Simulation summary

[HSE06] LiAg2CuCl6 (space group P1): calculated direct band gap = 0.97 eV
[r²SCAN] HfTiSb (space group Pnma): N(E_F) = 0.55 per eV per atom
[GFN1-xTB (tight binding)] ordered In0.5Ga0.5N (space group I-42d), -0.5% (001) biaxial strain: V/N = 14.7 Å^3/atom
[r²SCAN] CaMg3H4As4 (space group P2) (remark: doubtful: it relaxed to a cell whose proportions differ from the given one's by over 8%): CBM effective mass = 0.27 m0
[r²SCAN+rVV10] Na2Bi8Se13 (space group C2/m): V/N = 28.7 Å^3/atom
[BEEF-vdW] CsRbK2Cl4 (space group P2/m): bulk modulus B = 15 GPa
[r²SCAN] Rh4Pt2In2B (space group I4/mmm): In 5p electron count per atom (filled states) = 2.0, normalized first moment of the occupied In 5p projected density of states about E_F = -3.92 eV, B 2p electron count per atom (filled states) = 2.4, normalized first moment of the occupied B 2p projected density of states about E_F = -5.23 eV
[r²SCAN+rVV10] Ba2CaSb2 (space group P21/c): CBM effective mass = 1.00 m0